DFT results

MgAlH$_{5}$ [C222$_{1}$, #20] / r2SCAN meta-GGA / heat of formation: -0.14 eV per atom
IrCo4Ag3 [P3m1] / PET-OMat-S (machine-learned potential) / heat of formation: 0.18 eV per atom